Computed values

According to r2SCAN meta-GGA, the inner-shell 1s electrons of O atoms in monoclinic Dy$_{2}$O$_{3}$ (C2/m) (reference: IrO2, in space group 136) has a BE relative to the VBM of 527.56 eV, a chemical shift of the core level of -2.44 eV, an initial-state shift of -4.06 eV and a final-state contribution to the core-level shift of 1.62 eV.
According to r2SCAN meta-GGA, the inner-shell 3d electrons of Ge atoms in β-NaFeO2-type ZnGeN$_{2}$ (reference: germanium, in space group 227) has a BE relative to the VBM of 28.86 eV, a chemical shift of the core level of -0.50 eV, an initial-state shift of -1.14 eV and a final-state contribution to the core-level shift of 0.64 eV.
According to r2SCAN meta-GGA, the inner-shell 2p electrons of Ti atoms in ilmenite-type NiTiO$_{3}$ (reference: titanium, in space group 194) has a BE relative to the VBM of 455.43 eV, a chemical shift of the core level of 1.63 eV, an initial-state shift of 0.15 eV and a final-state contribution to the core-level shift of 1.48 eV.
According to HSE06 hybrid DFT, the inner-shell 2p3/2 electrons of K atoms in tetragonal K$_{3}$NpO$_{2}$F$_{5}$ (I4$_{1}$/a) has a BE relative to the VBM of 289.09 eV.